| Crystal | Symmetry | Method | Cv(50 K) [J/(mol K)] | Cv(100 K) [J/(mol K)] | Cv(200 K) [J/(mol K)] | Cv(298 K) [J/(mol K)] | Cv(600 K) [J/(mol K)] | Cv(1000 K) [J/(mol K)] |
|---|---|---|---|---|---|---|---|---|
| ClHYb | No. 129 | r2SCAN | 20.4 | 36.9 | 47.1 | 53.1 | 65.4 | 70.8 |
| calcium iridium fluoride (CaIrF₆) | No. 148 | r2SCAN | 43.2 | 90.4 | 145.6 | 168.8 | 190.4 | 196.0 |
| Co-Ru compound Co₃Ru | No. 187 | r2SCAN | 18.4 | 56.8 | 85.2 | 92.8 | 98.0 | 99.2 |
| F₃MoNa₃O₃ | No. 146 | r2SCAN | 36 | 100 | 173 | 204 | 234 | 244 |
| 1T-rhodium ditelluride (RhTe2) | No. 164 | r2SCAN+rVV10 | 30.3 | 55.8 | 69.3 | 72.3 | 74.1 | 74.7 |
| Ca₄F₂O₃ | No. 12 | r2SCAN | 18.0 | 77.4 | 159.3 | 189.9 | 215.1 | 221.4 |
| bismuth vanadium oxide (Bi₄V₂O₁₁) | No. 2 | r2SCAN | 95 | 184 | 287 | 340 | 396 | 413 |
| potassium cadmium bromide (K₄CdBr₆) | No. 167 | r2SCAN+rVV10 | 156 | 233 | 263 | 270 | 273 | 274 |
| RbYTe2 | P63/mmc | r2SCAN+rVV10 | 54.8 | 83.6 | 95.2 | 97.6 | 99.2 | 99.6 |
| InSSb | No. 8 | r2SCAN+rVV10 | 29.4 | 50.7 | 66.3 | 70.8 | 73.8 | 74.4 |
| kukharenkoite Ba₂C₃CeFO₉ | - | r2SCAN+U | 66 | 155 | 229 | 267 | 338 | 371 |
| Dy-Ni-Ga compound Dy₃Ni₆Ga₂ | No. 229 | r2SCAN | 88 | 188 | 248 | 262 | 271 | 273 |